DFT results

At the r2SCAN shifted to the HSE06 gap level, Ca2MnSe3 (Pnma, orthorhombic) shows a refractive index extrapolated to infinite wavelength of 2.39, an optical dielectric constant of 5.69, an optical constant n at 589 nm of 2.54, a static electronic birefringence of 0.017, a refractive-index anisotropy at 589 nm of 0.016 and a photon energy at which the direct absorption coefficient reaches 1 μm⁻¹ of 3.09 eV.
At the r2SCAN shifted to the HSE06 gap level, BaCaCoN2 (C2/m) shows a refractive index extrapolated to infinite wavelength of 2.71, an optical dielectric constant of 7.36, an optical constant n at 589 nm of 3.44, a static electronic birefringence of 0.486, a refractive-index anisotropy at 589 nm of 0.940 and a photon energy at which the direct absorption coefficient reaches 1 μm⁻¹ of 1.62 eV.
According to r2SCAN+rVV10 shifted to the HSE06 gap, AgUI6 (P-31m, trigonal) has a refractive index extrapolated to infinite wavelength of 2.40, an optical dielectric constant of 5.76, an optical constant n at 589 nm of 2.51, a static electronic birefringence of 0.121, a refractive-index anisotropy at 589 nm of 0.362 and a photon energy at which the direct absorption coefficient reaches 1 μm⁻¹ of 1.58 eV.
According to r2SCAN shifted to the HSE06 gap, Na2USnS4 (P2/m, monoclinic) has a refractive index extrapolated to infinite wavelength of 2.51, an optical dielectric constant of 6.29, an optical constant n at 589 nm of 2.83, a static electronic birefringence of 0.338, a refractive-index anisotropy at 589 nm of 0.566 and a photon energy at which the direct absorption coefficient reaches 1 μm⁻¹ of 2.12 eV.